Ba2CaAu (P4/mmm); PBEsol; volume of the conventional unit cell (4 atoms) 158.7 Å³